Calculated properties

* Pd3TiTeSe7 (Cm): r²SCAN+D3(BJ) unit cell volume 517.7 Å³, number of atoms in the cell 24, volume per atom 21.57 Å³
* Zr8Pd (I4/mmm): DFT (r2SCAN) cell volume V 392.7 Å³, number of formula units Z 2
* Al4As3P (P-43m): DFT (r2SCAN) conventional cell volume 178.6 Å³, number of formula units Z 1
* CoPtNi2Si4 (I4mm): hybrid DFT (HSE06) cell volume 190.5 Å³, number of atoms in the cell 16, volume per atom 11.91 Å³
* Sb4SeS2Te3 (P1): PBE+D3(BJ) unit cell volume 565.8 Å³, number of formula units Z 2
* c-BN: DFT (LDA) conventional cell volume 45.84 Å³, number of atoms in the cell 8, volume per atom 5.729 Å³
* hexagonal close-packed Zr: revPBE volume of the conventional unit cell (2 atoms) 47.63 Å³
* Na2H2PCl (Pm): PET-OMat-S (machine-learned potential) cell volume (6 atoms) 112.3 Å³
* Y4SnSbS2 (P2/m): DFT-PBEsol volume of the unit cell 195.3 Å³, number of formula units Z 1
* MnAu (Pm-3m): DFT-PBE unit cell volume 32.83 Å³, number of atoms in the cell 2
* Sr3LaB24 (Cmmm): DFT (r2SCAN) cell volume (56 atoms) 582.4 Å³
* beta-quartz SiO2: DFT (LDA) volume of the unit cell 120.4 Å³, number of atoms in the cell 9
* spinel MgSc2Se4 (Fd-3m): hybrid DFT (HSE06) unit cell volume 1395 Å³, number of formula units Z 8
* Tl2SrSnO6 (R3): DFT (r2SCAN) conventional cell volume (hexagonal axes, 30 atoms) 437.4 Å³
* CsKMgSe2 (P-4m2): DFT-PBEsol unit cell volume 167.6 Å³, number of atoms in the cell 5
* Sc5GaTe4 (I4/m): MACE-MPA-0 (machine-learned potential) cell volume (Z = 2) 494.6 Å³
* Si4GeC3 (P-43m): DFT (r2SCAN) cell volume 102.1 Å³, number of formula units Z 1
* Fe2Co2Ge (R-3m): DFT-PBEsol cell volume (hexagonal axes, Z = 3) 167.5 Å³
* Mn4GaSn3 (R3): DFT-PBEsol conventional cell volume (hexagonal axes) 377.0 Å³, number of formula units Z 3
* Lu12Zr11PO41N (Cm): DFT (r2SCAN) unit cell volume (Z = 2) 2037 Å³, volume per atom 15.43 Å³
* Li2IrF (R-3m): DFT (r2SCAN) conventional cell volume (hexagonal axes, 12 atoms) 126.2 Å³
* Hf2CoCu (P4/mmm): PET-OMat-S (machine-learned potential) cell volume V 65.11 Å³, number of atoms in the cell 4, volume per atom 16.28 Å³
* CdHg2ZnS4 (I-42m): PET-OMAD-S (machine-learned potential) conventional cell volume 375.3 Å³, number of formula units Z 2
* MoCl3 (P-31c): r²SCAN+U+rVV10 conventional cell volume 388.2 Å³, number of formula units Z 4
* ScInS2 (P6_3/mmc): DFT (r2SCAN) volume of the unit cell 180.2 Å³, number of formula units Z 2
* CdMg4Se5 (I-4m2): PET-OMat-S (machine-learned potential) unit cell volume 550.6 Å³, number of formula units Z 2
* Ho2Ge2O7 (C2/m): DFT (r2SCAN) cell volume 305.8 Å³, number of atoms in the cell 22
* In2Sb2SeTe5 (P1): PBE+D3(BJ) cell volume V (10 atoms) 301.5 Å³
* MgIn6Ga (P4/mmm): DFT (r2SCAN) volume of the conventional unit cell (Z = 1) 194.5 Å³, volume per atom 24.31 Å³
* ZrTi3S8 (C222): DFT-PBE volume of the unit cell 510.1 Å³, number of formula units Z 2, volume per atom 21.25 Å³
* Sc2TaNbO8 (P2): MACE-MPA-0 (machine-learned potential) unit cell volume 144.2 Å³, number of formula units Z 1, volume per atom 12.02 Å³
* LiIBr2 (P4_2/m): r²SCAN+D4 unit cell volume 291.8 Å³, number of formula units Z 2